{"compound": "RbK2CeF8", "space_group": "I-4m2", "method": "r²SCAN", "cell volume [Å³]": 439.7, "number of atoms in the cell": 24}
{"compound": "NaMnSeS", "space_group": "Pmmn", "method": "r²SCAN", "unit cell volume [Å³]": 162.1, "number of formula units Z": 2}
{"compound": "Na2CdPbO4", "space_group": "P2/m", "method": "MACE-MPA-0 (machine-learned potential)", "volume of the unit cell [Å³]": 110.0, "number of formula units Z": 1}
{"compound": "TiGeSi", "space_group": "Fdd2", "method": "CHGNet 0.3.0 (machine-learned potential)", "cell volume V (Z = 8) [Å³]": 364.1}
{"compound": "CaGa2Ge", "space_group": "P4/mmm", "method": "PBEsol", "cell volume [Å³]": 77.97, "number of atoms in the cell": 4}
{"compound": "211 MAX phase Zr2AlC", "method": "SG4", "unit cell volume (8 atoms) [Å³]": 136.0, "volume per atom [Å³]": 17.00}
{"compound": "Pb3Ge4S3Se4", "space_group": "R3m", "method": "BEEF-vdW", "unit-cell volume (hexagonal axes, Z = 3) [Å³]": 1106}
{"compound": "rutile NiF2", "space_group": "P42/mnm", "method": "r2SCAN0", "unit cell volume (6 atoms) [Å³]": 65.64}
{"compound": "BaAuP", "space_group": "P63/mmc", "method": "r2SCAN+rVV10", "cell volume V (Z = 2) [Å³]": 152.1}
{"compound": "Zr2NbAl", "space_group": "P4/mmm", "method": "r²SCAN", "cell volume (Z = 1) [Å³]": 79.80}
{"compound": "Ga4AsSb3", "space_group": "R3m", "method": "PBEsol", "cell volume V (hexagonal axes) [Å³]": 1301, "number of atoms in the cell": 48}
{"compound": "Ca6OS5", "space_group": "C2/m", "method": "HSE06", "unit cell volume [Å³]": 515.8, "number of atoms in the cell": 24}
{"compound": "HfZrO4", "space_group": "P-4m2", "method": "revPBE", "cell volume V [Å³]": 69.68, "number of atoms in the cell": 6}
{"compound": "Cs2TlPI6", "space_group": "Fm-3m", "method": "r²SCAN", "unit cell volume (Z = 4) [Å³]": 1784, "volume per atom [Å³]": 44.61}
{"compound": "MgBrAt", "space_group": "C2/m", "method": "r2SCAN+D3(BJ)", "volume of the conventional unit cell (12 atoms) [Å³]": 387.6}
{"compound": "HfZrPtS6", "space_group": "P3m1", "method": "HSE06+D3(BJ)", "volume of the unit cell (Z = 1) [Å³]": 179.6, "volume per atom [Å³]": 19.96}
{"compound": "zinc-blende GaP", "space_group": "F-43m", "method": "PBE", "conventional cell volume (8 atoms) [Å³]": 166.7}
{"compound": "SnGa2GeP4", "space_group": "Fmm2", "method": "PBEsol", "cell volume V [Å³]": 666.7, "number of atoms in the cell": 32}
{"compound": "Hf2ZrFe4Ge4", "space_group": "Immm", "method": "MACE-MPA-0 (machine-learned potential)", "volume of the conventional unit cell (22 atoms) [Å³]": 332.0}
{"compound": "SbTaO4", "space_group": "Cmc21", "method": "SevenNet-l3i5 (machine-learned potential)", "remark": "doubtful", "cell volume V [Å³]": 340.9, "number of atoms in the cell": 24}
{"compound": "GdRu2P2", "space_group": "I4/mmm", "method": "r²SCAN", "unit-cell volume (10 atoms) [Å³]": 157.7, "volume per atom [Å³]": 15.77}
{"compound": "Mg2CuAs2O8", "space_group": "P-1", "method": "SevenNet-l3i5 (machine-learned potential)", "unit cell volume (13 atoms) [Å³]": 164.0}
{"compound": "WRh2Al", "space_group": "P4/mmm", "method": "AM05", "unit cell volume [Å³]": 55.15, "number of atoms in the cell": 4}
{"compound": "chalcopyrite CuAlS2", "space_group": "I-42d", "method": "PET-MAD-S 1.6+D3(BJ) (machine-learned potential)", "unit-cell volume [Å³]": 289.0, "number of atoms in the cell": 16}
{"compound": "ZrIrCu", "space_group": "Cmcm", "method": "TM", "unit cell volume [Å³]": 193.7, "number of atoms in the cell": 12, "volume per atom [Å³]": 16.14}
{"compound": "AlGaAs2", "space_group": "Pmn21", "method": "GFN1-xTB (tight binding)", "cell volume V [Å³]": 182.3, "number of formula units Z": 2}
{"compound": "Y6Pb3O2", "space_group": "I4/mmm", "method": "PBEsol", "unit-cell volume [Å³]": 528.7, "number of formula units Z": 2}
{"compound": "ordered Hf0.5Zr0.5NiSn", "space_group": "R3m", "method": "LDA", "unit cell volume (hexagonal axes) [Å³]": 322.4, "number of atoms in the cell": 18, "volume per atom [Å³]": 17.91}
{"compound": "LaIrGe2Sn", "space_group": "I4mm", "method": "r2SCAN+rVV10", "unit cell volume [Å³]": 214.7, "number of atoms in the cell": 10}
{"compound": "RhGe2", "space_group": "Fm-3m", "method": "rSCAN", "unit cell volume (12 atoms) [Å³]": 203.9}
{"compound": "CaGa4", "space_group": "I4/mmm", "method": "PBEsol", "unit cell volume (Z = 2) [Å³]": 196.0}
{"compound": "rhombohedral cesium germanium bromide", "method": "PBE+D3", "unit cell volume (hexagonal axes) [Å³]": 536.5, "number of atoms in the cell": 15}